stranskiite (As<sub>2</sub>CuO<sub>8</sub>Zn<sub>2</sub>), (11-1) slab, top layer O, then O and ZnO / DFT-r2SCAN / moment within spheres of topmost atoms (Cu): 0.66 μB
PuS (10-11) [R-3m], top layer a half-occupied layer of Pu, then S / DFT-r2SCAN / moment within spheres of topmost atoms (Pu): 5.08 μB
Ba<sub>2</sub>IrO<sub>6</sub> (10-10) [P6<sub>3</sub>mc], top layer a half-occupied layer of Ba, then O / DFT-r2SCAN / moment within spheres of topmost atoms (Ir): 0.34 μB
Nb<sub>2</sub>O<sub>6</sub>V (100) [P4<sub>2</sub>/mnm], top layer 3 O, then Nb<sub>2</sub>V / DFT-r2SCAN / moment within spheres of topmost atoms (V): 1.78 μB
O<sub>6</sub>Os<sub>2</sub>Rb (111) [Fd-3m], top layer a half-occupied layer of Os, then Rb / DFT-r2SCAN / moment within spheres of topmost atoms (Os): 0.73 μB
Mn<sub>3</sub>Sn<sub>2</sub> (001) [Pnma], top layer Sn, then 2 Mn / DFT-r2SCAN / moment within spheres of topmost atoms (Mn): 3.97 μB
C<sub>30</sub>H<sub>26</sub>Cu<sub>3</sub>N<sub>4</sub>O<sub>10</sub> (010) [P-1], top layer H (out of 4 H), then a half-occupied layer of H, C, C, a half-occupied layer of H, C, 3 H (out of 4 H) and C / r2SCAN+rVV10 / moment within spheres of topmost atoms (Cu): 0.64 μB
Au<sub>11</sub>Mn<sub>3</sub> (20-1) [C2/m], top layer a half-occupied layer of Au, then a half-occupied layer of Au, a half-occupied layer of Au, Au, Au and Mn / DFT-r2SCAN / moment within spheres of topmost atoms (Mn): 4.31 μB
O<sub>12</sub>ReTm<sub>6</sub> (14-50) [R-3], top layer 2 O, then Tm<sub>6</sub>ReO<sub>8</sub> / DFT-r2SCAN (remark: 4f moments left out) / moment within spheres of topmost atoms (Re): 0.00 μB
CoPd2Pt2 [I4/mmm], (001) surface, ending in Pd over Pt / DFT-r2SCAN / moment within spheres of topmost atoms (Pt): 0.37 μB / moment within spheres of topmost atoms (Co): 2.27 μB
Cl<sub>2</sub>Ni<sub>3</sub>O<sub>10</sub>Se<sub>4</sub> (11-1) [C2/m], top layer Cl, then Ni / r2SCAN+U / moment within spheres of topmost atoms (Ni): 1.63 μB
FeRuO4 [P21/c], (001) surface, ending in O over O and FeRu / DFT-r2SCAN / moment within spheres of topmost atoms (Ru): 1.04 μB / moment within spheres of topmost atoms (Fe): 3.41 μB
CrMoO<sub>6</sub>Sr<sub>2</sub> (20-1) [C2/m], top layer a half-occupied layer of Cr, then 2 O / r2SCAN+U / moment within spheres of topmost atoms (Cr): 2.05 μB / moment within spheres of topmost atoms (Mo): 0.43 μB
FeGeV<sub>2</sub> (100) [Ama2], top layer a half-occupied layer of V, then VFeGe / DFT-r2SCAN / moment within spheres of topmost atoms (Fe): 2.25 μB
CoF<sub>3</sub> (31-1) [C2/c], top layer 2 F, then F / r2SCAN+U / moment within spheres of topmost atoms (Co): 2.92 μB
GdNiP [P63/mmc], (10-10) surface, ending in half a plane of Gd over NiP / DFT-r2SCAN / moment within spheres of topmost atoms (Gd): 7.13 μB
Ba<sub>3</sub>O<sub>9</sub>Ru<sub>2</sub> (10-11) [R-3c], top layer O (out of BaO<sub>2</sub>), then BaO (out of BaO<sub>2</sub>) and O / DFT-r2SCAN / moment within spheres of topmost atoms (Ru): 0.71 μB
FeGe [C2/m], (31-2) surface, ending in FeGe2 over 2 Fe / DFT-r2SCAN / moment within spheres of topmost atoms (Fe): 2.91 μB
Ti3B2 [P4/mbm], (110) surface, ending in half a plane of Ti over Ti / DFT-r2SCAN / moment within spheres of topmost atoms (Ti): 0.91 μB
NiO<sub>9</sub>Se<sub>3</sub>Sr<sub>2</sub> (1-10) [P-1], top layer O, then SeO / r2SCAN+U / moment within spheres of topmost atoms (Ni): 1.67 μB
C15 TaCo2 [Fd-3m], (100) surface, ending in half a plane of Ta over 2 Co / DFT-r2SCAN / moment within spheres of topmost atoms (Co): 1.73 μB
Co<sub>2</sub>Ge<sub>2</sub>Sr (001) [I4/mmm], top layer a half-occupied layer of Sr, then Ge / DFT-r2SCAN / moment within spheres of topmost atoms (Co): 1.32 μB
AgPdZr2F11 [C2/m], (100) surface, ending in F over F and 2 F / DFT-r2SCAN / moment within spheres of topmost atoms (Pd): 1.40 μB
Cu<sub>3</sub>EuO<sub>8</sub>Pb<sub>2</sub>Sr<sub>2</sub> (101) [P4/mmm], top layer 0.5 O (out of CuO<sub>2</sub>), then a half-occupied layer of Cu, CuO<sub>1.5</sub> (out of CuO<sub>2</sub>) and O / DFT-r2SCAN / moment within spheres of topmost atoms (Cu): 0.00 μB / moment within spheres of topmost atoms (Eu): 6.11 μB
ReOF4 [C2/c], (100) surface, ending in half a plane of F over F, 2 F, Re, OF, Re and OF / r2SCAN+rVV10 / moment within spheres of topmost atoms (Re): 0.34 μB
GeMnSr (001) [P4/nmm], top layer Sr, then Ge / DFT-r2SCAN / moment within spheres of topmost atoms (Mn): 4.01 μB
Tl2Cu(SeO4)2·6H2O [P21/c], (010) surface, ending in O over H / DFT-r2SCAN / moment within spheres of topmost atoms (Cu): 0.74 μB
GeTiY (001) [P4/nmm], top layer Y, then Ge / DFT-r2SCAN / moment within spheres of topmost atoms (Ti): 0.71 μB
Gd2W4O15 [P-1], (001) surface, ending in 2 O over 2 W / DFT-r2SCAN / moment within spheres of topmost atoms (Gd): 6.86 μB
Cr<sub>2</sub>FeSe<sub>4</sub> (110) [C2/m], top layer Se, then Cr / DFT-r2SCAN / moment within spheres of topmost atoms (Cr): 2.97 μB / moment within spheres of topmost atoms (Fe): 3.37 μB
CrH<sub>16</sub>C<sub>8</sub>O<sub>2</sub>Br<sub>2</sub> (001) [P-1], top layer a half-occupied layer of H, then a half-occupied layer of H and C / r2SCAN+rVV10 / moment within spheres of topmost atoms (Cr): 3.13 μB
CsSmMnSe3 [Cmcm], (011) surface, ending in Mn over Se / r2SCAN+rVV10 (remark: 4f moments left out) / moment within spheres of topmost atoms (Mn): 4.16 μB